Calculated properties

- Ag2InAlO4 (P-3m1): r²SCAN cell volume V 102.6 Å³, number of formula units Z 1
- anyuiite (AuPb2): r²SCAN unit cell volume 315.0 Å³, number of atoms in the cell 12
- HgBe3S2Se2 (Pmm2): MACE-MPA-0 (machine-learned potential) cell volume 149.4 Å³, number of atoms in the cell 8
- BaRu2O6 (Pbam): r²SCAN unit cell volume (Z = 2) 232.6 Å³
- Hf5NiOs4 (Cmcm): r²SCAN volume of the unit cell (Z = 4) 678.4 Å³
- Zn2Cd2S3Se (Pmm2): WC volume of the unit cell 180.4 Å³, number of formula units Z 1, volume per atom 22.55 Å³
- CaTi2GeO6 (Fm-3m): GGA-PBEsol cell volume 453.8 Å³, number of formula units Z 4
- K2SiO3 (P21/c): HSE (remark: it relaxed far from the starting structure) unit cell volume (Z = 12) 1243 Å³, volume per atom 17.26 Å³
- TiCoH6 (F-43m): r²SCAN conventional cell volume (32 atoms) 209.3 Å³
- Ag2Cr3Se5STe (P31m): GGA-PBEsol volume of the conventional unit cell 223.2 Å³, number of formula units Z 1
- Ba2TiTaO6 (P4/mmm): GGA-PBE unit cell volume (10 atoms) 135.8 Å³
- SnZn3Se2STe (Cm): PET-MAD-S 1.6 (machine-learned potential) cell volume V 406.8 Å³, number of formula units Z 2
- TiWC (Cm): LAK cell volume 230.0 Å³, number of formula units Z 6
- MgCu2O4 (Fd-3m): GGA-PBE unit-cell volume 597.4 Å³, number of atoms in the cell 56
- Ti2NbCo3 (Imma): PET-OMat-S (machine-learned potential) unit cell volume (Z = 4) 321.6 Å³
- KZnBP2O8 (C2/c): r²SCAN volume of the conventional unit cell 1355 Å³, number of formula units Z 8
- Ta5MoN6 (P-6m2): vdW-DF-C09 unit-cell volume 127.0 Å³, number of formula units Z 1
- Al2NP (P-6m2): rev-vdW-DF2 cell volume V (4 atoms) 81.19 Å³
- Co2InGe2 (P-3m1): PET-OMat-S (machine-learned potential) unit cell volume 78.11 Å³, number of atoms in the cell 5
- RhPtNi2Cu4 (Fmm2): PET-OMat-S (machine-learned potential) volume of the unit cell (32 atoms) 397.9 Å³, volume per atom 12.43 Å³
- cubic perovskite lanthanum aluminate: GGA-PBEsol unit cell volume 53.65 Å³, number of formula units Z 1
- spessartine (Mn3Al2Si3O12): LAK unit cell volume 1587 Å³, number of atoms in the cell 160
- Y6Ga2SeS11 (Cm): r²SCAN cell volume 926.7 Å³, number of formula units Z 2
- Na2LiFe3O6 (C2/m): optPBE-vdW volume of the unit cell 250.5 Å³, number of atoms in the cell 24, volume per atom 10.44 Å³
- BaAu2GeTe2S2 (C2): r2SCAN+rVV10 volume of the unit cell 465.8 Å³, number of atoms in the cell 16
- Mg3HgO2S2 (C2): GGA-PBEsol cell volume V 278.6 Å³, number of atoms in the cell 16
- AuAg12In3 (Pmmm): r²SCAN unit cell volume (16 atoms) 290.0 Å³
- Pd2PbSb (P-6m2): r²SCAN cell volume (4 atoms) 85.00 Å³, volume per atom 21.25 Å³
- chalcopyrite silver aluminum sulfide (I-42d): SOGGA conventional cell volume 327.2 Å³, number of atoms in the cell 16
- β-gallium(II) sulfide (P6_3/mmc): optB88-vdW unit cell volume 178.1 Å³, number of atoms in the cell 8
- Mg4Ti4FeRu3Ni4 (P-43m): PET-OMat-S (machine-learned potential) unit cell volume (Z = 1) 223.0 Å³, volume per atom 13.93 Å³
- ilmenite-type MgSnO3 (R-3): PET-OMAD-S (machine-learned potential) unit-cell volume (hexagonal axes) 340.3 Å³, number of atoms in the cell 30